Computed values

Nb3Se4(10-10) on YPt3(110) / r2SCAN+rVV10 / separation work 2.34 J m-2 / closest atomic contact across the interface 2.37 Å / V_CPD -1.22 eV
I4/mcm V5Si3(110) on I4/mmm Pt2Si(112) / r2SCAN+rVV10 / separation work 3.89 J m-2 / closest atomic contact across the interface 2.46 Å / V_CPD -1.09 eV
BaWO4(101) on hexagonal Si3N4(11-20) / r2SCAN+rVV10 / separation work 2.12 J m-2 / closest atomic contact across the interface 1.65 Å / interfacial dipole -2.98 eV
C2/m Al2O3(100) on R3m BaTiO3(11-20) / r2SCAN+rVV10 / separation work 0.99 J m-2 / closest atomic contact across the interface 1.86 Å / interfacial dipole 1.40 eV
Si(110) on CaNb2O6(010) / r2SCAN+rVV10 / separation work 1.53 J m-2 / closest atomic contact across the interface 1.69 Å / interfacial dipole 1.31 eV
SrGa4(101) on rhombohedral MoS2(0001) / r2SCAN+rVV10 (remark: this method failed a lab check: work of separation) / separation work 0.87 J m-2
CuGaSe2(101) on rhombohedral MoS2(0001) / r2SCAN+rVV10 / separation work 0.26 J m-2 / closest atomic contact across the interface 2.27 Å / interfacial dipole 0.26 eV
rhombohedral BaTiO3(11-20) on Sc2Se3(001) / r2SCAN+rVV10 / separation work 1.35 J m-2 / closest atomic contact across the interface 1.92 Å / interfacial dipole -0.43 eV
Hf2Te(001) on Ba2NF(01-12) / r2SCAN+rVV10 (remark: this method failed a lab check: work of separation) / separation work 0.50 J m-2
Zr(10-10) on monoclinic HfO2(10-1) / r2SCAN+rVV10 (remark: this method failed a lab check: work of separation) / separation work 2.80 J m-2
PbS(100) on SrAgP(10-10) / r2SCAN+rVV10 / separation work 0.65 J m-2 / closest atomic contact across the interface 2.50 Å
Au(111) on Bi2Se3O10(110) / r2SCAN+rVV10 (remark: this method failed a lab check: work of separation) / separation work 0.382 J m-2